First-principles data

ordered Mg0.5Hg0.5I in P63/mmc, hexagonal by PET-OMAD-S (machine-learned potential) -> unit-cell volume (8 atoms) 319.6 Å³